DFT results

When amorphous As7Se60S33 (at.%) is calculated with r²SCAN+rVV10 (remark: a learned potential made the glass), the specific heat capacity in the harmonic approximation at 500 K is 0.384 J/(g K) and the specific heat capacity in the harmonic approximation at 600 K is 0.387 J/(g K).

When amorphous Ta2O5–La2O3 (77 mol% Ta2O5, 23 mol% La2O3) is calculated with r²SCAN+rVV10 (remark: a learned potential made the glass), the specific heat capacity in the harmonic approximation at 500 K is 0.348 J/(g K) and the specific heat capacity in the harmonic approximation at 600 K is 0.360 J/(g K).

We ran r²SCAN+rVV10 on amorphous (TiO2)0.639(La2O3)0.136(Al2O3)0.122(Nb2O5)0.102 (remark: a learned potential made the glass) and found that its specific heat capacity in the harmonic approximation at 500 K is 0.637 J/(g K) and its specific heat capacity in the harmonic approximation at 600 K is 0.661 J/(g K).

We ran r²SCAN+rVV10 on amorphous Ge19As17Se64 (remark: a learned potential made the glass) and found that its specific heat capacity in the harmonic approximation at 100 K is 0.219 J/(g K), its specific heat capacity in the harmonic approximation at 150 K is 0.264 J/(g K), its specific heat capacity in the harmonic approximation at 200 K is 0.286 J/(g K), its specific heat capacity in the harmonic approximation at 250 K is 0.298 J/(g K), its specific heat capacity in the harmonic approximation at 300 K is 0.306 J/(g K) and its specific heat capacity in the harmonic approximation at 400 K is 0.313 J/(g K).

We ran r²SCAN+rVV10 on amorphous Hf54Sc46 oxide (remark: a learned potential made the glass) and found that its specific heat capacity in the harmonic approximation at 100 K is 0.140 J/(g K), its specific heat capacity in the harmonic approximation at 150 K is 0.218 J/(g K), its specific heat capacity in the harmonic approximation at 200 K is 0.280 J/(g K), its specific heat capacity in the harmonic approximation at 250 K is 0.326 J/(g K), its specific heat capacity in the harmonic approximation at 300 K is 0.359 J/(g K) and its specific heat capacity in the harmonic approximation at 400 K is 0.401 J/(g K).

When amorphous (SnO2)0.5(GeO2)0.3(WO3)0.2 is calculated with r²SCAN+rVV10 (remark: a learned potential made the glass), the specific heat capacity in the harmonic approximation at 100 K is 0.168 J/(g K), the specific heat capacity in the harmonic approximation at 150 K is 0.242 J/(g K), the specific heat capacity in the harmonic approximation at 200 K is 0.300 J/(g K), the specific heat capacity in the harmonic approximation at 250 K is 0.345 J/(g K), the specific heat capacity in the harmonic approximation at 300 K is 0.379 J/(g K) and the specific heat capacity in the harmonic approximation at 400 K is 0.426 J/(g K).

We ran r²SCAN+rVV10 on amorphous N43Si31H26 at 2.112 g/cm³ (remark: a learned potential made the glass) and found that its specific heat capacity in the harmonic approximation at 500 K is 1.16 J/(g K) and its specific heat capacity in the harmonic approximation at 600 K is 1.25 J/(g K).

When amorphous Si0.7Al0.13Zr0.09Y0.08O0.99N0.61 is calculated with r²SCAN+rVV10 (remark: a learned potential made the glass), the specific heat capacity in the harmonic approximation at 500 K is 0.827 J/(g K) and the specific heat capacity in the harmonic approximation at 600 K is 0.878 J/(g K).

When amorphous Co86Zr14 is calculated with r²SCAN (remark: a learned potential made the glass; some cells are partly ordered), the specific heat capacity in the harmonic approximation at 500 K is 0.383 J/(g K) and the specific heat capacity in the harmonic approximation at 600 K is 0.386 J/(g K).

We ran r²SCAN on amorphous Co42Fe27Ta18Ni13 (at.%) (remark: a learned potential made the glass) and found that its specific heat capacity in the harmonic approximation at 500 K is 0.303 J/(g K) and its specific heat capacity in the harmonic approximation at 600 K is 0.306 J/(g K).

When amorphous Zr50Al19Si31 (at.%) is calculated with r²SCAN (remark: a learned potential made the glass), the specific heat capacity in the harmonic approximation at 100 K is 0.215 J/(g K), the specific heat capacity in the harmonic approximation at 150 K is 0.294 J/(g K), the specific heat capacity in the harmonic approximation at 200 K is 0.338 J/(g K), the specific heat capacity in the harmonic approximation at 250 K is 0.364 J/(g K), the specific heat capacity in the harmonic approximation at 300 K is 0.379 J/(g K) and the specific heat capacity in the harmonic approximation at 400 K is 0.396 J/(g K).

When amorphous Cu64Ti13P23 (at.%) is calculated with r²SCAN (remark: a learned potential made the glass; the alloy has partly unmixed), the specific heat capacity in the harmonic approximation at 100 K is 0.269 J/(g K), the specific heat capacity in the harmonic approximation at 150 K is 0.348 J/(g K), the specific heat capacity in the harmonic approximation at 200 K is 0.389 J/(g K), the specific heat capacity in the harmonic approximation at 250 K is 0.412 J/(g K), the specific heat capacity in the harmonic approximation at 300 K is 0.426 J/(g K) and the specific heat capacity in the harmonic approximation at 400 K is 0.441 J/(g K).

We ran r²SCAN+rVV10 on amorphous Ge29As34S37 (at.%) (remark: a learned potential made the glass) and found that its specific heat capacity in the harmonic approximation at 500 K is 0.413 J/(g K) and its specific heat capacity in the harmonic approximation at 600 K is 0.417 J/(g K).

When amorphous Si0.89B0.06Al0.05O0.87N0.71 is calculated with r²SCAN+rVV10 (remark: a learned potential made the glass), the specific heat capacity in the harmonic approximation at 100 K is 0.206 J/(g K), the specific heat capacity in the harmonic approximation at 150 K is 0.359 J/(g K), the specific heat capacity in the harmonic approximation at 200 K is 0.496 J/(g K), the specific heat capacity in the harmonic approximation at 250 K is 0.615 J/(g K), the specific heat capacity in the harmonic approximation at 300 K is 0.717 J/(g K) and the specific heat capacity in the harmonic approximation at 400 K is 0.871 J/(g K).

We ran r²SCAN+rVV10 on amorphous Hf56La44 oxide (remark: a learned potential made the glass) and found that its specific heat capacity in the harmonic approximation at 100 K is 0.138 J/(g K), its specific heat capacity in the harmonic approximation at 150 K is 0.196 J/(g K), its specific heat capacity in the harmonic approximation at 200 K is 0.239 J/(g K), its specific heat capacity in the harmonic approximation at 250 K is 0.270 J/(g K), its specific heat capacity in the harmonic approximation at 300 K is 0.292 J/(g K) and its specific heat capacity in the harmonic approximation at 400 K is 0.319 J/(g K).

When amorphous (SiO2)0.529(B2O3)0.257(Al2O3)0.213 is calculated with r²SCAN+rVV10 (remark: a learned potential made the glass), the specific heat capacity in the harmonic approximation at 500 K is 1.06 J/(g K) and the specific heat capacity in the harmonic approximation at 600 K is 1.13 J/(g K).

When amorphous Ga16Se84 (at.%) is calculated with r²SCAN+rVV10 (remark: a learned potential made the glass), the specific heat capacity in the harmonic approximation at 500 K is 0.316 J/(g K) and the specific heat capacity in the harmonic approximation at 600 K is 0.318 J/(g K).

We ran r²SCAN+rVV10 on amorphous Ge7Sb12Se81 (at.%) (remark: a learned potential made the glass) and found that its specific heat capacity in the harmonic approximation at 100 K is 0.217 J/(g K), its specific heat capacity in the harmonic approximation at 150 K is 0.253 J/(g K), its specific heat capacity in the harmonic approximation at 200 K is 0.270 J/(g K), its specific heat capacity in the harmonic approximation at 250 K is 0.279 J/(g K), its specific heat capacity in the harmonic approximation at 300 K is 0.285 J/(g K) and its specific heat capacity in the harmonic approximation at 400 K is 0.290 J/(g K).

When amorphous (Ga2O3)0.195(SnO2)0.376(In2O3)0.148(ZnO)0.282 is calculated with r²SCAN+rVV10 (remark: a learned potential made the glass), the specific heat capacity in the harmonic approximation at 500 K is 0.485 J/(g K) and the specific heat capacity in the harmonic approximation at 600 K is 0.500 J/(g K).

When amorphous Ge5Te64Se31 (at.%) is calculated with r²SCAN+rVV10 (remark: a learned potential made the glass), the specific heat capacity in the harmonic approximation at 100 K is 0.184 J/(g K), the specific heat capacity in the harmonic approximation at 150 K is 0.205 J/(g K), the specific heat capacity in the harmonic approximation at 200 K is 0.214 J/(g K), the specific heat capacity in the harmonic approximation at 250 K is 0.218 J/(g K), the specific heat capacity in the harmonic approximation at 300 K is 0.221 J/(g K) and the specific heat capacity in the harmonic approximation at 400 K is 0.224 J/(g K).

When amorphous As41Te59 (at.%) is calculated with r²SCAN+rVV10 (remark: a learned potential made the glass), the specific heat capacity in the harmonic approximation at 500 K is 0.233 J/(g K) and the specific heat capacity in the harmonic approximation at 600 K is 0.233 J/(g K).

When amorphous Ni63Si20B17 is calculated with r²SCAN (remark: a learned potential made the glass), the specific heat capacity in the harmonic approximation at 100 K is 0.236 J/(g K), the specific heat capacity in the harmonic approximation at 150 K is 0.340 J/(g K), the specific heat capacity in the harmonic approximation at 200 K is 0.406 J/(g K), the specific heat capacity in the harmonic approximation at 250 K is 0.449 J/(g K), the specific heat capacity in the harmonic approximation at 300 K is 0.477 J/(g K) and the specific heat capacity in the harmonic approximation at 400 K is 0.509 J/(g K).

When amorphous Zr54Ti21Fe18Ni7 (at.%) is calculated with r²SCAN (remark: a learned potential made the glass), the specific heat capacity in the harmonic approximation at 500 K is 0.334 J/(g K) and the specific heat capacity in the harmonic approximation at 600 K is 0.335 J/(g K).

When amorphous Ge29Si24Te31Se16 (at.%) is calculated with r²SCAN+rVV10 (remark: a learned potential made the glass), the specific heat capacity in the harmonic approximation at 100 K is 0.199 J/(g K), the specific heat capacity in the harmonic approximation at 150 K is 0.241 J/(g K), the specific heat capacity in the harmonic approximation at 200 K is 0.265 J/(g K), the specific heat capacity in the harmonic approximation at 250 K is 0.279 J/(g K), the specific heat capacity in the harmonic approximation at 300 K is 0.288 J/(g K) and the specific heat capacity in the harmonic approximation at 400 K is 0.297 J/(g K).